First-principles data

| formula | symmetry | theory | result |
|---|---|---|---|
| tetragonal ScTa4Ge3 | I4/mcm, #140 | DFT (r2SCAN) | volume of the unit cell (32 atoms) 539.5 Å³ |
| Ca2Rh2Sb | C2/c | DFT (r2SCAN) | unit cell volume 438.3 Å³; number of atoms in the cell 20 |
| cubic YB6 | Pm-3m, #221 | PET-OMat-S (machine-learned potential) | volume of the conventional unit cell 68.86 Å³; number of formula units Z 1 |
| tetragonal Ni14GaSi | P4/mmm, #123 | DFT (r2SCAN) | volume of the unit cell 170.6 Å³; number of atoms in the cell 16 |
| tetragonal ordered PbZr0.5Ti0.5O3 | P4/mmm, #123 | DFT (PBEsol) | cell volume (10 atoms) 131.9 Å³ |
| triclinic ZnIn2S2Se2 | P1, #1 | SCAN+rVV10 | conventional cell volume (7 atoms) 175.8 Å³; volume per atom 25.12 Å³ |
| monoclinic CuSbSTe | C2/m, #12 | rev-vdW-DF2 | unit cell volume (16 atoms) 392.0 Å³; volume per atom 24.50 Å³ |
| orthorhombic YCuIn | Pmma, #51 | DFT (r2SCAN) | volume of the unit cell (Z = 6) 380.5 Å³ |
| SiO2 | C2/c | DFT (r2SCAN) | volume of the conventional unit cell (Z = 24) 1143 Å³; volume per atom 15.87 Å³ |
| AlN | F-43m | DFT (PBEsol) | unit cell volume (Z = 4) 84.47 Å³ |
| high-pressure clinoenstatite (MgSiO3) | - | optPBE-vdW | volume of the conventional unit cell 415.3 Å³; number of atoms in the cell 40 |
| La8CuSn2 | P-1 | DFT (r2SCAN) | unit cell volume 355.3 Å³; number of atoms in the cell 11 |
| tetragonal Y2BiO2 | I4/mmm, #139 | CHGNet 0.3.0 (machine-learned potential) | unit cell volume 204.0 Å³; number of atoms in the cell 10 |
| tetragonal ZrTiSe4 | P4/mmm, #123 | PET-OMat-S (machine-learned potential) | cell volume 135.4 Å³; number of formula units Z 1 |
| tetragonal SrNi2F6 | I-42m, #121 | r²SCAN+U | unit cell volume 242.5 Å³; number of formula units Z 2 |
| Fe3TcO6 | P1 | r²SCAN+U | cell volume V 105.1 Å³; number of formula units Z 1 |